DFT results

| Compound | Symmetry | Case | Functional | Electronic DOS in a window of about ±0.4 eV centered on the Fermi energy [states/eV per atom] |
|---|---|---|---|---|
| monoclinic V<sub>5</sub>Se<sub>2</sub>S<sub>2</sub> | C2/m | - | r²SCAN+rVV10+SOC | 0.647 |
| WReSeS<sub>3</sub> | - | atomically thin sheet | TASK | 0.384 |
| rhombohedral Pt<sub>6</sub>AlGa | R-3m | (2,2) superlattice | r2SCAN | 0.576 |
| Zr4TaNb3N8 | Amm2 | - | HSEsol | 0.324 |